First-principles data

When Cl in Cmce is calculated with r²SCAN+D3(BJ), the computed smallest direct gap is 2.720 eV.
We ran B3LYP on InGa4AlN6 in P3m1 and found that its computed smallest direct gap is 2.668 eV.
When Hg3Zn2STe4 in Cm is calculated with HSE06, the computed smallest direct gap is 0.620 eV and the hole effective mass (harmonic mean over directions) is 0.138 mₑ.
When AlSiTe3 in P-31m is calculated with optPBE-vdW, the computed smallest direct gap is 1.262 eV.